{"formula": "Ba2Zn3Al", "sg": "Cm", "xc": "r²SCAN", "N_5d(E_F) of Ba in states/(eV·Ba atom)": 1.06, "N_3d(E_F) of Zn in states/(eV·Zn atom)": 0.008, "N_3p(E_F) of Al in states/(eV·Al atom)": 0.71}
{"formula": "FeIr5Al4", "sg": "P4/mmm", "xc": "r²SCAN", "N_3d(E_F) of Fe in states/(eV·Fe atom)": 0.63, "N_5d(E_F) of Ir in states/(eV·Ir atom)": 0.20, "N_3p(E_F) of Al in states/(eV·Al atom)": 0.043}
{"formula": "Ni4Ga3", "sg": "R-3", "xc": "r²SCAN", "N_3d(E_F) of Ni in states/(eV·Ni atom)": 0.63, "N_4s(E_F) of Ga in states/(eV·Ga atom)": 0.054, "N_4p(E_F) of Ga in states/(eV·Ga atom)": 0.25}
{"formula": "ZrAgSi", "sg": "P-6m2", "xc": "r²SCAN", "N_4d(E_F) of Zr in states/(eV·Zr atom)": 1.13, "N_4d(E_F) of Ag in states/(eV·Ag atom)": 0.12, "N_3p(E_F) of Si in states/(eV·Si atom)": 0.18}
{"formula": "LaPdGa3", "sg": "I4mm", "xc": "r²SCAN", "N_5d(E_F) of La in states/(eV·La atom)": 0.67, "N_4f(E_F) of La in states/(eV·La atom)": 0.094, "N_4d(E_F) of Pd in states/(eV·Pd atom)": 0.18, "N_4s(E_F) of Ga in states/(eV·Ga atom)": 0.038, "N_4p(E_F) of Ga in states/(eV·Ga atom)": 0.30}
{"formula": "YSc2O4", "sg": "Cmcm", "xc": "r²SCAN", "N_4d(E_F) of Y in states/(eV·Y atom)": 0.26, "N_3d(E_F) of Sc in states/(eV·Sc atom)": 0.32, "N_2p(E_F) of O in states/(eV·O atom)": 0.021}
{"formula": "CaY6S8", "sg": "Fm-3m", "xc": "r²SCAN", "N_3d(E_F) of Ca in states/(eV·Ca atom)": 0.077, "N_4d(E_F) of Y in states/(eV·Y atom)": 0.53, "N_3p(E_F) of S in states/(eV·S atom)": 0.054}
{"formula": "V3W2Mo", "sg": "Cmmm", "xc": "r²SCAN", "N_3d(E_F) of V in states/(eV·V atom)": 1.10, "N_5d(E_F) of W in states/(eV·W atom)": 0.41, "N_4d(E_F) of Mo in states/(eV·Mo atom)": 0.40}